r2SCAN meta-GGA gives VZrGe [No. 139] a constant-volume heat capacity at 50 K of 12.3 J/(mol K), a constant-volume heat capacity at 100 K of 39.9 J/(mol K), a constant-volume heat capacity at 200 K of 62.7 J/(mol K), a constant-volume heat capacity at 298 K of 69.0 J/(mol K), a constant-volume heat capacity at 600 K of 73.2 J/(mol K) and a constant-volume heat capacity at 1000 K of 74.4 J/(mol K).